{"compound": "ordered BaMgAuSi1.5Ge0.5", "space_group": "C2", "method": "OFR2", "remark": "doubtful: it includes the strain energy of another functional's geometry", "energy of mixing from BaMgAuSi2 and BaMgAuGe2 in the I-4m2 structure [meV/atom]": -2.480}